With DFT-r2SCAN, we obtain for monoclinic GaAlO3 (No. 8) a cell volume V (Z = 4) of 199.4 Å³ and a volume per atom of 9.968 Å³.
With DFT-r2SCAN, we obtain for Cu6SiGe (Pmm2) a cell volume V (8 atoms) of 96.21 Å³.
With DFT-r2SCAN, we obtain for KHS (R3m) a cell volume V (hexagonal axes, Z = 3) of 207.7 Å³.
Calculations on HfReSi (P-62m) with DFT-PBE yield a cell volume V (Z = 3) of 143.0 Å³.
With r2SCAN+rVV10, we obtain for trigonal LiYCu2P2 (No. 164) a cell volume V of 88.84 Å³ and a number of formula units Z of 1.
With DFT-r2SCAN, we obtain for monoclinic BaSiSe3 (No. 12) a cell volume V (20 atoms) of 583.7 Å³.
Calculations on rhombohedral LaMg3Co8 (No. 160) with DFT-r2SCAN yield a cell volume V (hexagonal axes) of 517.0 Å³ and a number of formula units Z of 3.
Calculations on orthorhombic Pt2Pd3 (No. 71) with DFT-PBE yield a cell volume V of 153.7 Å³, a number of atoms in the cell of 10 and a volume per atom of 15.37 Å³.